First-principles data

Hf3Pt2C2 (R-3m), (0001) surface / the study of adsorption in HSE06+D4 (starting from r²SCAN's structures) / adsorption energy of H by HSE06+D4 -0.45 eV
Zr2Ir6B (#225), (111) surface / the study of adsorption in HSE06+D4 (starting from r²SCAN's structures) / adsorption energy of H by HSE06+D4 -1.02 eV
Y3Au4Ga7 (C2/m), (001) surface / the study of adsorption in HSE06+D4 (starting from r²SCAN's structures) / adsorption energy of H by HSE06+D4 -0.453 eV
Cu2GeTeS2 (#44), (010) surface / the study of adsorption in HSE06+D4 (starting from r²SCAN+rVV10's structures) (remark: at this coverage) / adsorption energy of H by HSE06+D4 0.61 eV
ordered W0.125Mo0.875 (#123), (100) surface / the study of adsorption in HSE06+D4 (starting from r²SCAN's structures) (remark: on one of two sides that nearly tie) / adsorption energy of H by HSE06+D4 -1.032 eV
ordered Sn0.5Ge0.5O2 (#109), (110) surface / the study of adsorption in HSE06+D4 (starting from r²SCAN's structures) (remark: at this coverage) / adsorption energy of H by HSE06+D4 -0.25 eV